Calculated properties

HgHCO₂ (space group C2/m, #12) | HSE06+D3 | formation enthalpy: -0.68 eV per atom
CsCo₂ClF₅ (space group Ima2, #46) | r2SCAN | maximum local magnetic moment: 2.90 Bohr magnetons | saturation magnetisation μ_0M_s: 0.01 T | Fermi-level spin polarization magnitude: 2 % | ferromagnetic stabilization energy relative to the lowest competing magnetic order: -53 meV per magnetic atom